DFT results

[r²SCAN with HSE06 band edges] TiGeO4 (No. 65), vanadium replacing titanium: PL band width W(300 K) for hole capture by the 0 state = 0.64 eV
[r²SCAN with HSE06 band edges] Cu2MgSiS4 (No. 121), antisite silicon on the magnesium sublattice (SiMg): PL FWHM (300 K, electron capture, initial charge +1) = 0.45 eV